Calculated properties

According to r2SCAN meta-GGA, TaAu₃ [P6̄m2, hexagonal] has an unscreened Drude plasma energy of 5.65 eV, a minimum principal-axis bare plasma energy ħω_p,min of 4.61 eV, a lowest-energy plasmon of 12.01 eV, a −ε′/ε″ (633 nm) of 0.62, a solar energy absorption of an opaque layer of 35 % and a visible light transmission (VLT) through a 10 nm film of 22 %.
At the r2SCAN meta-GGA level, SrCu₄Ga₄ [I4/m, tetragonal] shows an unscreened Drude plasma energy of 3.27 eV, a minimum principal-axis bare plasma energy ħω_p,min of 2.66 eV, a lowest-energy plasmon of 12.30 eV, a −ε′/ε″ (633 nm) of 0.12, a solar energy absorption of an opaque layer of 37 % and a visible light transmission (VLT) through a 10 nm film of 15 %.